Ni21In14Sn5Sb2 (P6/mmm, hexagonal) by r2SCAN meta-GGA (remark: the magnetic order is undecided) → total magnetic moment per formula unit 1.35 μB
Ir3Co (Imm2) by r2SCAN meta-GGA → total magnetic moment per formula unit 3.04 μB
TiV4Cr (P4/mmm, tetragonal) by r2SCAN meta-GGA → total magnetic moment per formula unit 0.4 μB
Sc3C2 (C2/m, monoclinic) by r2SCAN meta-GGA (remark: the magnetic order is undecided) → total magnetic moment per formula unit 0.99 μB
Ba2InPaO6 (R-3, rhombohedral) by r2SCAN meta-GGA → total magnetic moment per formula unit 0.00 μB
CeMoO4Cl (Pc, monoclinic) by AM05 → total magnetic moment per formula unit 0.66 μB
Ni2FeNbO6 (R3, rhombohedral) by r2SCAN meta-GGA (remark: other calculations of this phase find no net moment) → total magnetic moment per formula unit 5.0 μB
Lu4Pt3Sb4 (P-43m) by r2SCAN+rVV10 → total magnetic moment per formula unit 0.00 μB
Mn6AlGe (C2/m, monoclinic) by r2SCAN meta-GGA → total magnetic moment per formula unit 0.00 μB
Rb3Ag2NiCl9 (P-3m1, trigonal) by r2SCAN+U+rVV10 → total magnetic moment per formula unit 0.00 μB
RuBe2 (Fd-3m, cubic) by r2SCAN meta-GGA → total magnetic moment per formula unit 0.6 μB
Zn2TiO4 (Imma) by r2SCAN meta-GGA → total magnetic moment per formula unit 0.00 μB
Sr4Mn3O9 (I4mm, tetragonal) by r2SCAN+U → total magnetic moment per formula unit 0.00 μB
TiRu7O16 (Immm, orthorhombic) by r2SCAN meta-GGA → total magnetic moment per formula unit 1.96 μB
Mn2InCr3Se8 (R-3m, rhombohedral) by r2SCAN meta-GGA → total magnetic moment per formula unit 19.00 μB
CdInAlTe4 (I-4, tetragonal) by HSE06 hybrid DFT → total magnetic moment per formula unit 0.00 μB